| formula | symmetry | method | result |
|---|---|---|---|
| LuSc15In16S48 | P1 | HSE06+D3 | cell volume V (80 atoms) 1795 Å³; volume per atom 22.44 Å³ |
| FeGe₂AsO₈ | Cmmm | r2SCAN+U | unit cell volume 229.2 Å³; number of atoms in the cell 24 |
| YTiRuO6 | C2/m | r²SCAN | cell volume (36 atoms) 437.8 Å³ |
| GeSi2C3 | Cmc21 | r2SCAN+rVV10 | volume of the conventional unit cell 259.2 Å³; number of atoms in the cell 24; volume per atom 10.80 Å³ |
| Mn2AlSi | P4/mmm | optPBE-vdW | unit cell volume 47.83 Å³; number of formula units Z 1 |
| hafnium lead oxide (HfPbO₄) | Pmmm | r²SCAN | cell volume V 159.3 Å³; number of atoms in the cell 12; volume per atom 13.28 Å³ |
| wurtzite BeTe | - | LDA | unit cell volume (4 atoms) 85.93 Å³ |
| B2NAs | R3m | PET-MAD-S 1.6 (machine-learned potential) | volume of the unit cell (hexagonal axes, Z = 3) 117.4 Å³; volume per atom 9.782 Å³ |